Computed values

Formula	Symmetry	Case	Theory	Adsorption energy of whole CH4 in r2SCAN [eV]
Sc6O5	C2/m	(10-1) face	r2SCAN	-0.17